MoO<sub>6</sub>Sc<sub>3</sub> in #148, 600 K; r2SCAN+U; lattice thermal conductivity within one 100 nm grain (a): 4.6 W/(m K); lattice thermal conductivity within one 100 nm grain (b): 4.6 W/(m K); lattice thermal conductivity within one 100 nm grain (c): 4.5 W/(m K)
F<sub>3</sub>OTa in #63, 300 K; r2SCAN+rVV10; lattice thermal conductivity within one 100 nm grain (a): 1.1 W/(m K); lattice thermal conductivity within one 100 nm grain (b): 6.0 W/(m K); lattice thermal conductivity within one 100 nm grain (c): 8.1 W/(m K)
La<sub>6</sub>O<sub>12</sub>Te in #148, 300 K; r2SCAN; lattice thermal conductivity within one 100 nm grain (a): 2.8 W/(m K); lattice thermal conductivity within one 100 nm grain (b): 2.8 W/(m K); lattice thermal conductivity within one 100 nm grain (c): 3.3 W/(m K)
O<sub>6</sub>PdRb<sub>2</sub>Tl<sub>2</sub> in #12, 600 K; r2SCAN; lattice thermal conductivity within one 100 nm grain (a): 1.5 W/(m K); lattice thermal conductivity within one 100 nm grain (b): 1.4 W/(m K); lattice thermal conductivity within one 100 nm grain (c): 0.85 W/(m K)
Fe<sub>2</sub>SSe<sub>3</sub> in #6, 300 K; r2SCAN; lattice thermal conductivity within one 100 nm grain (a): 12 W/(m K); lattice thermal conductivity within one 100 nm grain (b): 18 W/(m K); lattice thermal conductivity within one 100 nm grain (c): 12 W/(m K)
lithium cobalt phosphate in C2/c, 600 K; r2SCAN+U; lattice thermal conductivity within one 100 nm grain (a): 3.4 W/(m K); lattice thermal conductivity within one 100 nm grain (b): 3.1 W/(m K); lattice thermal conductivity within one 100 nm grain (c): 3.4 W/(m K)
InP<sub>3</sub>Sr<sub>3</sub> in #62, 300 K; r2SCAN+rVV10; lattice thermal conductivity within one 100 nm grain (a): 0.96 W/(m K); lattice thermal conductivity within one 100 nm grain (b): 2.4 W/(m K); lattice thermal conductivity within one 100 nm grain (c): 1.2 W/(m K)
Sc<sub>2</sub>Te<sub>3</sub> in #70, 300 K; r2SCAN+rVV10; lattice thermal conductivity within one 100 nm grain (a): 1.9 W/(m K); lattice thermal conductivity within one 100 nm grain (b): 2.1 W/(m K); lattice thermal conductivity within one 100 nm grain (c): 1.9 W/(m K)
CoGe<sub>2</sub>MgO<sub>6</sub> in #2, 600 K; r2SCAN+U; lattice thermal conductivity within one 100 nm grain (a): 5.0 W/(m K); lattice thermal conductivity within one 100 nm grain (b): 3.4 W/(m K); lattice thermal conductivity within one 100 nm grain (c): 3.4 W/(m K)
FOY in #62, 600 K; r2SCAN; lattice thermal conductivity within one 100 nm grain (a): 3.1 W/(m K); lattice thermal conductivity within one 100 nm grain (b): 3.7 W/(m K); lattice thermal conductivity within one 100 nm grain (c): 3.4 W/(m K)
CsP<sub>3</sub>Zn<sub>4</sub> in #123, 300 K; r2SCAN; lattice thermal conductivity within one 100 nm grain (a): 2.1 W/(m K); lattice thermal conductivity within one 100 nm grain (b): 2.1 W/(m K); lattice thermal conductivity within one 100 nm grain (c): 0.70 W/(m K)
PrBS3 in Pna21, at 300 K; r2SCAN; lattice thermal conductivity within one 100 nm grain (a): 0.88 W/(m K); lattice thermal conductivity within one 100 nm grain (b): 0.98 W/(m K); lattice thermal conductivity within one 100 nm grain (c): 1.5 W/(m K)